titanium zirconium carbide Ti2ZrC3 [Immm] | rMS-RPBEl | unit cell volume (12 atoms) 135.0 Å³
ZrTaSi2 [Pmc21] | r²SCAN | volume of the unit cell (16 atoms) 261.2 Å³
Y-Cu-In compound Y12Cu5In [Immm] | r²SCAN | conventional cell volume 936.4 Å³ | number of atoms in the cell 36 | volume per atom 26.01 Å³
calcium scandium arsenide CaScAs [P4/nmm] | GGA-PBEsol | unit-cell volume 136.3 Å³ | number of atoms in the cell 6 | volume per atom 22.72 Å³
HgGa2Se4 [C2] | r²SCAN | volume of the unit cell 366.4 Å³ | number of formula units Z 2 | volume per atom 26.17 Å³
indium aluminum arsenide In3AlAs4 [Pmm2] | r²SCANh | cell volume 213.8 Å³ | number of atoms in the cell 8 | volume per atom 26.72 Å³
calcium mercury bromide CaHgBr2 [R-3m] | GGA-PBEsol | cell volume (hexagonal axes) 419.5 Å³ | number of atoms in the cell 12
α-LaS2 [P21/c] | HSE | volume of the unit cell 276.4 Å³ | number of atoms in the cell 12
FeRh3 [I4/mmm] | r²SCAN | cell volume (8 atoms) 107.7 Å³
Cs3AgSe [Pnma] | r²SCAN | unit cell volume (Z = 4) 1140 Å³
As3 Ga4 P1 [P-43m] | r²SCAN+rVV10 | volume of the unit cell 175.0 Å³ | number of atoms in the cell 8 | volume per atom 21.87 Å³
Ru-Al compound Ru3Al [Fm-3m] | MACE-MPA-0 (machine-learned potential) | conventional cell volume (Z = 4) 222.8 Å³ | volume per atom 13.92 Å³
Al3 As5 P1 Sb3 [P3m1] | LDA | volume of the unit cell (12 atoms) 321.0 Å³
Ca4PbO5 [I4/m] | HSE | cell volume V (Z = 2) 292.8 Å³ | volume per atom 14.64 Å³
molybdenum selenide MoSe2 [R-3m] | LDA | conventional cell volume (hexagonal axes, Z = 3) 171.6 Å³ | volume per atom 19.07 Å³
strontium cobalt phosphide SrCo2P4 [I4/mmm] | SG4 | cell volume V 225.6 Å³ | number of formula units Z 2
Zn2GeSnN4 [Pc] | GGA-PBE | unit-cell volume 204.9 Å³ | number of formula units Z 2
pyrite-type PtN2 | HSE | unit cell volume 109.4 Å³ | number of formula units Z 4 | volume per atom 9.118 Å³
As2 O5 Zr1 [C2/c] | r²SCAN+rVV10 | cell volume (Z = 4) 433.9 Å³ | volume per atom 13.56 Å³
KCdScTe3 [Cmcm] | r²SCAN+rVV10 | volume of the conventional unit cell 765.1 Å³ | number of atoms in the cell 24
Mg6 O1 S1 Si2 [C2/m] | vdW-DF2 (remark: doubtful: it relaxed to a cell whose proportions differ from the given one's by over 8%) | conventional cell volume (20 atoms) 389.7 Å³
Sc-Co-In compound Sc2CoIn [P4/mmm] | MACE-MPA-0 (machine-learned potential) | unit cell volume 75.65 Å³ | number of atoms in the cell 4
Dy-Ni-Zn compound Dy6Ni13Zn4 [Im-3m] | GGA-PBE | unit-cell volume 713.0 Å³ | number of formula units Z 2
lithium lead lutetium oxide LiPbLuO4 [Cc] | r²SCAN | conventional cell volume (28 atoms) 338.2 Å³ | volume per atom 12.08 Å³
HfTiGe2 [Amm2] | GGA-PBEsol | unit-cell volume 135.8 Å³ | number of formula units Z 2
Al2 As1 P1 [P-4m2] | GGA-PBE | volume of the unit cell (4 atoms) 88.61 Å³
Co(H2PO2)Cl·H2O [Pbca] | r²SCAN | unit cell volume 924.8 Å³ | number of atoms in the cell 80
MoCoAl10 [R-3] | EAM (force field) (remark: doubtful: it relaxed to a cell whose proportions differ from the given one's by over 8%) | unit cell volume (hexagonal axes, Z = 3) 588.3 Å³
Heusler TiPd2In | r²SCAN | volume of the conventional unit cell (16 atoms) 262.3 Å³
hafnium selenide HfSe [P63/mmc] | PET-MAD-S 1.6 (machine-learned potential) | unit-cell volume (Z = 2) 76.95 Å³ | volume per atom 19.24 Å³
Ca1 Fe2 P1 Si1 [I4mm] | r²SCAN | conventional cell volume (10 atoms) 145.9 Å³
potassium rhodium telluride KRhTe2 [R3m] | r²SCAN | unit cell volume (hexagonal axes, Z = 3) 339.2 Å³